First-principles data

Task: estimate the DFT (r2SCAN) result for HfWO4 [Pmn21].
Answer: unit-cell volume (Z = 2) 143.1 Å³

Q: What does r2SCAN+SOC give for NaInSnF6 [P312, #149]?
A: The unit cell volume (Z = 1) is 162.3 Å³ and the volume per atom is 18.04 Å³.

Q: What does DFT (r2SCAN) give for Sc3Cu4Zn2 [C2/m]?
A: The cell volume (18 atoms) is 286.0 Å³.

Q: What does DFT-PBE give for Ca2ZrTiO6 [Pmm2]?
A: The cell volume V is 138.2 Å³ and the number of formula units Z is 1.

Task: estimate the PET-OMAD-S (machine-learned potential) result for La2O3 [R-3, #148].
Answer: unit cell volume (hexagonal axes, 30 atoms) 566.8 Å³

Q: What does DFT (r2SCAN) give for FrIrO3 [P63/mmc]?
A: The cell volume is 189.4 Å³ and the number of atoms in the cell is 10.

Q: What does EAM (force field) give for PtNi4 [I4/m, #87]?
A: The cell volume is 113.0 Å³ and the number of formula units Z is 2.

Q: What does hybrid DFT (HSE06) give for Fe3In [Pm-3m, #221]?
A: The unit cell volume (4 atoms) is 58.58 Å³.

Task: estimate the PBEsol+D3 result for CsKIn2Cl6 [R3].
Answer: unit cell volume (hexagonal axes) 888.6 Å³ and number of atoms in the cell 30

Q: What does DFT-PBEsol give for PdPtTe2 [Pmmm, #47]?
A: The cell volume V (4 atoms) is 105.2 Å³.

Q: What does r2SCAN+rVV10 give for La3Ag2NiGa2Sn [Amm2, #38]?
A: The conventional cell volume (Z = 2) is 410.6 Å³ and the volume per atom is 22.81 Å³.

Task: estimate the DFT (r2SCAN) result for Ba3In6Sn5 [Pmmn, #59].
Answer: unit cell volume 889.6 Å³ and number of formula units Z 2

Q: What does HSE06+D3(BJ) give for HfSSe [P-3m1]?
A: The volume of the conventional unit cell is 134.7 Å³ and the number of atoms in the cell is 6.

Q: What does DFT (r2SCAN) give for LiSb(BO3)2 [P63/m, #176]?
A: The cell volume (Z = 2) is 201.8 Å³ and the volume per atom is 10.09 Å³.

Q: What does hybrid DFT (HSE06) give for CsO4I [I41/amd]?
A: The conventional cell volume (24 atoms) is 559.0 Å³.

Q: What does PET-OMat-S (machine-learned potential) give for BaNi2O3 [Cmmm] (remark: doubtful: it relaxed to a cell whose proportions differ from the given one's by over 8%)?
A: The unit cell volume is 182.7 Å³ and the number of formula units Z is 2.

Q: What does DFT-PBEsol give for YGe [I41/amd, #141]?
A: The conventional cell volume (16 atoms) is 353.4 Å³.

Task: estimate the DFT (r2SCAN) result for PdCu2Se [Cmcm, #63].
Answer: unit cell volume (16 atoms) 247.8 Å³

Task: estimate the DFT-PBEsol result for Co5GaAl4 [P4/mmm, #123].
Answer: volume of the conventional unit cell (10 atoms) 112.8 Å³ and volume per atom 11.28 Å³

Task: estimate the DFT (r2SCAN) result for Mg2SnO4 [Cmc21, #36].
Answer: unit-cell volume (28 atoms) 298.4 Å³ and volume per atom 10.66 Å³

Q: What does DFT-PBEsol give for VIr2Ga [Fm-3m]?
A: The unit cell volume (16 atoms) is 221.0 Å³.

Q: What does SevenNet-l3i5 (machine-learned potential) give for LiRuF6 [R-3, #148]?
A: The volume of the conventional unit cell (hexagonal axes, 24 atoms) is 354.1 Å³ and the volume per atom is 14.76 Å³.

Task: estimate the DFT (r2SCAN) result for NaAsN2 [I-42d, #122].
Answer: unit-cell volume 199.8 Å³, number of atoms in the cell 16 and volume per atom 12.49 Å³

Q: What does DFT (r2SCAN) give for HgSe [Pnma, #62]?
A: The cell volume V is 231.1 Å³ and the number of atoms in the cell is 8.